DFT results

Calculations on AgAsIn2S2(1 1 6) in I-4m2 (top layer AgAsIn2S2, then AgAsIn2S2) with r2SCAN+rVV10 yield a γ_surf of 0.57 J/m^2.

Calculations on As2Bi4O3 in P-3m1 with SevenNet-l3i5+D3(BJ) (machine-learned potential) yield a V/N of 20.3 A^3/atom.

Calculations on the (100) surface of SnGe3Te4 in Pmn21 (ending in Ge2Te2 over SnGeTe2, from the bulk band edges) with HSE06 yield a CBM depth below vacuum of 3.76 eV.

With r2SCAN+rVV10, we obtain for As2BaNa in Pnma a DOS(EF) of 0.23 per eV per atom.

Calculations on AlC2Ti5 in P-6m2 with r2SCAN yield a formation energy per atom of -0.68 eV per atom.

Calculations on N on O's site next to Na on Cu's site in Cu2O in Pn-3m with HSE06 yield a magnetic moment (q = 0) of 1 Bohr magnetons and a magnetic moment (q = -1) of 0 Bohr magnetons.

Calculations on the AuSn4 (010)/BaZrN2 (001) interface with r2SCAN+rVV10 (remark: this method failed a lab check: work of separation) yield an ideal work of separation of 0.757 J/m^2.

With PBEsol, we obtain for a neutral Sr vacancy in SrVP2O8 in C2/m (48-atom cell, from the pure elements) a formation enthalpy of 7.45 eV.

With r2SCAN, we obtain for Ba2Lu2O5 in Ima2 a V/N of 17.9 A^3/atom.

With r2SCAN+D3(BJ)-ATM, we obtain for a 2D sheet of Mo3Se4Te4W in Cm (2 layers) a cleavage energy of 0.38 J/m^2.

With r2SCAN+rVV10, we obtain for I6In2LiSc in R3 a ΔE_hull of 47 meV/atom, a cohesive energy Ec of 2.99 eV per atom, a theoretical density of 4.70 g/cc and a ΔHf (incl. SOC) of -0.992 eV per atom.

Calculations on Cr2K3LiO8 in P-3m1 with r2SCAN yield an EFG tensor eigenvalue Vzz for Li of -0.048 ×10²¹ V/m², a η of the EFG at Li of 0.00, a magnitude of the Li quadrupole coupling constant of 0.046 MHz, a highest ν_NQR(Li) of 0.023 MHz, an EFG tensor eigenvalue Vzz for Cr of -1.64 ×10²¹ V/m² and a η of the EFG at Cr of 0.00.

Calculations on SrRh2B2N in I4/mmm with r2SCAN yield a bare Drude plasma energy of 4.70 eV, a minimum principal-axis bare plasma energy ħω_p,min of 2.27 eV, a lowest volume plasmon energy Ep of 14.33 eV, a solar absorptance αs (opaque) of 47 %, a daylight transmittance of a 10 nm film of 31 % and a spectral extent of optical hyperbolicity of 0.36 eV.

With r2SCAN, we obtain for Ca8Ga2Zn in C2/m a DOS(EF) of 0.36 per eV per atom.

Calculations on Se5Sn3Te in R3 with optPBE-vdW yield a theoretical E_gap of 0.22 eV.

With r2SCAN, we obtain for AgRuTi4 in P4/mmm a dNN(Ti–Ru) of 2.64 Å, a first-neighbor distance r(Ti–Ti) of 2.81 Å and a dNN(Ti–Ag) of 2.90 Å.